Compound & Symmetry & Case & Theory & Sn isomer shift relative to CaSnO3 or SnO2 [mm/s] & QS(Sn) [mm/s] & Sn-site Vzz [×10²¹ V/m²] & ηQ(Sn) \\
\hline
SrNi5Sn2 & Immm & 119Sn Mössbauer spectrum & DFT-r2SCAN & 1.75 & 0.98 & -11.0 & 0.67 \\